Computed values

1. rhombohedral RbSbTe2 (space group R3m): r²SCAN+D4 conventional cell volume (hexagonal axes) 447.6 Å³, number of atoms in the cell 12, volume per atom 37.30 Å³
2. cubic Fe (space group Fm-3m): GGA-PBEsol (remark: doubtful) conventional cell volume 39.44 Å³, number of atoms in the cell 4, volume per atom 9.860 Å³